DFT results

orthorhombic HfCoAl₂ [Cmcm, no. 63] by r2SCAN -> single-crystal elastic constant C44 99.1 GPa, single-crystal elastic constant C55 141 GPa, single-crystal elastic constant C66 72.2 GPa
V2Cr6Mn [C2/m] by r2SCAN -> DOS(E_F) 0.42 per eV per atom